DFT results

* Co2O(PO4) in I41/amd: r2SCAN+U nearest neighbours (P–O) 1.54 Å, nearest neighbours (Co–O) 2.02 Å
* cubic Ga₇InSb₈ in F-43m, #216: r2SCAN+rVV10 nearest neighbours (Ga–Sb) 2.64 Å, nearest neighbours (In–Sb) 2.76 Å
* tetragonal Ag₂AlInTe₄ in I-4, #82, (101) surface plane, top layer Te, then In and, on the other side, top layer Ag, then Te and Ag: r2SCAN+rVV10 mean surface energy 0.41 J/m², mean tensile surface stress averaged over directions 0.2 N/m
* monoclinic Al₄Co₄NbTaTi₂ in Cm, #8, biaxial ε∥ = +1.5%, (001) plane: PET-OMat-S (machine-learned potential) energy relative to the unstrained cell 4.642 meV/atom, mean in-plane stress, positive in tension 3.517 GPa
* a-Si₀.₈₃La₀.₁₇OxNy (N/(N+O) = 0.2): a learned potential density 3.189 g/cm³, number density 71.029 atoms/nm³, mean coordination of the cations 4.446
* stannite-type CdCu₂SnTe₄: r2SCAN+rVV10 theoretical least direct gap slope with log volume -2.75 eV, hydrostatic bulk modulus 51.7 GPa
* Tb5Ag2Bi in I4/mcm: DFT (r2SCAN) mean energy of a set of vacancies 1.37 eV
* monoclinic Ca₅LaS₆ in C2/m, #12: DFT (r2SCAN) states at the Fermi level per eV per atom of its element (Ca 3d) 0.27, states at the Fermi level per eV per atom of its element (La 5d) 0.76, states at the Fermi level per eV per atom of its element (La 4f) 0.077, states at the Fermi level per eV per atom of its element (S 3p) 0.022
* BaBeSiO4 in Cm, electrons: r2SCAN+SOC Seebeck coefficient at 900 K (doping 1e+18 per cm³) -552 μV/K, Seebeck coefficient at 900 K (doping 1e+19 per cm³) -355 μV/K, Seebeck coefficient at 900 K (doping 1e+20 per cm³) -170 μV/K
* In3Al3P4As2 in P3m1: PET-OMat-S (machine-learned potential) shear modulus (Hill average) 35.10 GPa, Young's modulus (Hill average) 89.11 GPa, elastic constant C11 116.0 GPa, elastic constant C12 41.14 GPa, elastic constant C13 33.76 GPa, elastic constant C33 130.4 GPa
* Mg2NbN3 in Cmc21, (100) surface: DFT (r2SCAN) surface energy 1.31 J/m2
* In2Ir2O7 in Fd-3m: DFT (r2SCAN) mean Bader basin volume (In) 12.1 Å³, mean Bader basin volume (Ir) 12.2 Å³, mean Bader basin volume (O) 11.0 Å³